Simulation summary

Within DFT (LDA), In₃S₄ (Fd-3m, No. 227) is found to have a unit cell volume (56 atoms) of 1293 Å³ and a volume per atom of 23.10 Å³.

Within PET-MAD-S 1.6 (machine-learned potential), BiAg₄K₂As (Pmm2, No. 25) is found to have a unit cell volume of 222.8 Å³ and a number of atoms in the cell of 8.

Within DFT-PBEsol, Mg2CdHgSSe3 (Amm2) is found to have a unit cell volume of 421.4 Å³, a number of formula units Z of 2 and a volume per atom of 26.33 Å³.

Zn₂CdS₂Se (C222, No. 21) was studied in DFT (r2SCAN), where its volume of the conventional unit cell (12 atoms) equals 242.7 Å³.

Within DFT-PBEsol, Pb₂ZrTiO₆ (lead zirconate titanate 50/50) (I4mm, No. 107) is found to have a cell volume (20 atoms) of 266.6 Å³ and a volume per atom of 13.33 Å³.

Within DFT (r2SCAN), Cu₂RuTa (I4/mmm, No. 139) is found to have a cell volume of 108.2 Å³, a number of formula units Z of 2 and a volume per atom of 13.52 Å³.

zircon-type BTaO₄ was studied in DFT-PBEsol, where its conventional cell volume equals 211.9 Å³, its number of formula units Z equals 4 and its volume per atom equals 8.830 Å³.

Within r2SCAN+U, V₂Ce₅O₁₂ (P1, No. 1) is found to have a cell volume V (Z = 1) of 266.2 Å³.